DFT results

Formula & Case & Method & Defect's acceptor level, above the valence-band top [eV] & Defect's deepest level, from the nearer band edge [eV] \\
\hline
kesterite Cu$_{2}$BeSnSe$_{4}$ & interstitial oxygen (O$_\text{i}$) & r2SCAN, against HSE06's band edges & 0.70 & 0.50 \\